Simulation summary

In2GaAlO6 (R-3) by SevenNet-0 (machine-learned potential) -> volume of the unit cell (hexagonal axes) 329.5 Å³, number of formula units Z 3, volume per atom 10.98 Å³
cubic perovskite CsMgCl3 (Pm-3m) by PBEsol -> unit-cell volume (5 atoms) 127.2 Å³, volume per atom 25.44 Å³
cubic FeMoV2 (Fm-3m) by revTPSS -> volume of the conventional unit cell (Z = 4) 203.4 Å³
tetragonal CaCo2Si2 (I4/mmm) by r2SCAN -> volume of the unit cell 147.2 Å³, number of atoms in the cell 10
tetragonal As2Co2Zr (I4/mmm) by PBEsol -> unit cell volume 142.3 Å³, number of atoms in the cell 10
trigonal SSeSn (P3m1) by LDA -> unit cell volume 212.3 Å³, number of atoms in the cell 9, volume per atom 23.59 Å³
tetragonal BaLi2PSb (I4mm) by SOGGA -> cell volume V (10 atoms) 223.0 Å³, volume per atom 22.30 Å³
tetragonal AgPdV2 (P4/mmm) by PET-OMat-S (machine-learned potential) -> volume of the unit cell (Z = 1) 59.23 Å³
rock-salt SZn by LDA -> cell volume V 122.0 Å³, number of atoms in the cell 8
α-quartz SiO2 (P3121) by non-SCC DFTB (tight binding) -> cell volume (9 atoms) 110.6 Å³
PdIrBr6 (C2/m) by r2SCAN+rVV10 -> cell volume V 427.7 Å³, number of atoms in the cell 16, volume per atom 26.73 Å³
hexagonal Si2Y by PBE -> volume of the unit cell (Z = 1) 57.61 Å³
rhombohedral In2STe (R-3m) by PBEsol -> unit cell volume (hexagonal axes, 12 atoms) 301.6 Å³
tetragonal HfRh5Y4 (P4/mmm) by r2SCAN -> cell volume (Z = 1) 193.8 Å³
cubic FeNbO6Pb2 (Fm-3m) by PET-OMat-S (machine-learned potential) (remark: not the ground state) -> cell volume 508.7 Å³, number of formula units Z 4
monoclinic Cs3F7Pu (Cm) by r2SCAN+U -> cell volume (22 atoms) 520.3 Å³, volume per atom 23.65 Å³